Within r²SCAN, CdSiN2 [Pna2_1, no. 33] is found to have a strongest Raman line of 576 cm-1, a strongest Raman line percent of area of 37, a strongest Raman line efficiency of 66 ×10⁻⁹ per cm per sr, a total Raman efficiency of 180 ×10⁻⁹ per cm per sr and a mean electronic permittivity of 5.25.
Within r²SCAN+rVV10, the (001) surface of La3Si3Cl2 [C2/m] (ending in Si over Cl) is found to have a work function of 3.8 eV.
MgRu2O6 [P42/mnm] was studied in r²SCAN, where its electrons per atom (filled shells, Ru 4d) equals 5.6, its band centre from the valence band top (filled shells, Ru 4d) equals -4.47 eV, its electrons per atom (filled shells, O 2p) equals 4.9 and its band centre from the valence band top (filled shells, O 2p) equals -3.76 eV.
Within r²SCAN+U, K2Ni(H2P2O7)2·2H2O [P-1] is found to have an effective density of valence states at 300 K of 6.7e+20 per cm³, a distance to the next valence band of its spin of 0.06 eV and a distance to the valence top of the other spin of 0.02 eV.
The random-alloy phase of MoxMn1−xO2 (x = 0.75) [P4_2/mnm, no. 136] was studied in r²SCAN+U, where its volume equals 11 Å³/atom.
Within MVS, SrZnAl2O5 [C2, no. 5] is found to have a computed smallest direct gap of 3.883 eV.
Within GGA-PBEsol, IrCoSi2 [P2_1, no. 4] is found to have a lowest optical phonon at the zone centre (negative if imaginary) of 114.5 cm⁻¹.
AgCuFe2O4 [P-6m2, no. 187] was studied in r²SCAN+U, where its energy above hull equals 59 meV/atom and its density equals 6.03 g/cm³.